With r2SCAN, we obtain for an interstitial hydrogen atom at the interface of SiO$_{2}$ grown on (001)-oriented Si$_{0.75}$Ge$_{0.25}$ (at a coverage of 1.66 × 10¹⁴ atoms cm⁻²) (remark: another sort of site lies lower; energies inside the oxide are probably several eV too high; an idealized interface; this method failed its lab check) an energy difference, bulk interstitial in Si$_{0.75}$Ge$_{0.25}$ minus principal interface site of 0.42 eV, a site preference energy for O substitution in the interface, measured from the main interface site of -0.49 eV, a ΔE (interface interstitial minus main interface site) of 0.00 eV, an energy difference, bulk interstitial in SiO$_{2}$ minus principal interface site of 0.98 eV and an E(O site, bulk SiO$_{2}$) − E(main interface site) of 0.87 eV.

Calculations on Ge in place of In at the interface of TiN(001) on InP(001) (1.43×10¹⁴ per cm²) with r2SCAN (remark: a nearly equal site gives another shift; an idealized interface; this method failed its lab check on Si and Ge) yield an E(In site, bulk InP) − E(main interface site) of 0.42 eV, an energy at the In site in the sixth atomic layer of InP relative to the main interface site of 0.34 eV, a ΔE vs. main interface site (In site, InP atomic layer 4) of 0.03 eV, a site preference energy for In substitution in the interface, measured from the main interface site of 1.04 eV and a dopant energy on the In lattice site in the second InP atomic layer from the interface, relative to the primary interface site of 0.00 eV.

Calculations on Ga in place of Ge or Si at the interface of Ti5Si3(0001) on Si0.5Ge0.5(111) (1.88×10¹⁴ per cm²) with HSE06 (remark: another sort of site lies lower; the contact is strongly strained; an idealized interface; the same calculation in r2SCAN failed its lab check) yield an E(Si site, bulk Si$_{0.5}$Ge$_{0.5}$) − E(main interface site) of 0.97 eV, an energy relative to the main interface site (Ge site, third atomic layer of Si$_{0.5}$Ge$_{0.5}$) of 0.36 eV, a dopant energy on the Si lattice site in the second Si$_{0.5}$Ge$_{0.5}$ atomic layer from the interface, relative to the primary interface site of 0.00 eV and an E(Si site, bulk Ti$_{5}$Si$_{3}$) − E(main interface site) of 1.04 eV.

Calculations on B in place of Ge or Si at the interface of Si0.75Ge0.25 on Si(110) (1.19×10¹⁴ per cm²) with HSE06 (remark: the alloy is an ordered stand-in) yield a total energy with the impurity replacing Si in the interior of Si minus that with it at the main interface site of 0.13 eV, a site energy w.r.t. the main interface site (substituting for Si, 1st Si$_{0.75}$Ge$_{0.25}$ atomic layer) of 0.00 eV, a dopant energy on the Si lattice site in the second Si$_{0.75}$Ge$_{0.25}$ atomic layer from the interface, relative to the primary interface site of 0.00 eV and an E(Ge site, bulk Si$_{0.75}$Ge$_{0.25}$) − E(main interface site) of -0.05 eV.